Calculated properties

| Compound | Space group | System | Theory | Remark | Result |
|---|---|---|---|---|---|
| Eu2H3I | P-3m1 | - | WC | - | maximum local spin moment 6.808 μB |
| (100)-oriented MgPdW2O8 surface | P42/mmc | - | r²SCAN | - | specific surface energy 0.5 J/m² |
| Ag2PdF3Br | Amm2 | - | LDA | doubtful: it includes the strain energy of another functional's geometry | heat of formation -0.9 eV atom⁻¹ |
| Ge2SeS | P21/m | Ga on Ge's site, site 2e at 0.36 0.25 0.88 | HSE06 | - | (0/1+) charge transition level above the VBM 0.43 eV; (0/1+) charge transition level below the CBM 1.11 eV; (1-/0) charge transition level above the VBM 0.51 eV; (1-/0) charge transition level below the CBM 1.03 eV |
| a-SiAlOxNy (Si:Al = 68:32, O:N = 68:32) | - | - | r²SCAN | a learned potential made the glass | E_form -2.293 eV atom⁻¹ |
| CaPuTe2 | P-3m1 | - | HSE06 | - | computed band gap 0.0 eV |
| Na2CaCeBr8 | P2/m | - | HSE06 | - | computed direct gap E_g^dir 1.76 eV; computed band gap with SOC 1.67 eV |
| Hf4GaGeC2 | P-6m2 | - | PBEsol | - | D(E) averaged from about 0.2 eV below to about 0.2 eV above E_F 0.328 states/eV per atom; isotropic shear modulus μ (Hill approximation) 107.7 GPa; Hill-averaged Young's modulus 263.1 GPa; C11 300.5 GPa; C12 81.70 GPa; C13 94.17 GPa |
| Pm-3m Ni3Si(111) on P4/nmm LaOF(101) | - | - | r²SCAN+rVV10 | - | closest atomic contact across the interface 1.70 Å; interfacial dipole energy 1.66 eV |
| AgGaP2S6 | C2 | - | r²SCAN | - | powder d_eff 4.28 pm/V; maximum second-order NLO coefficient d for co-polarized fundamental and SH waves 8.82 pm/V; Miller δ 0.025 pm/V |
| Bi2InTaO7 | Imma | - | r²SCAN | - | bulk modulus K 163 GPa |
| C10H16O5 | P-1 | - | r²SCAN+rVV10 | - | formation energy relative to the convex hull 127 meV atom⁻¹; cohesion energy 4.60 eV atom⁻¹; calculated density 1.44 g/cm^3 |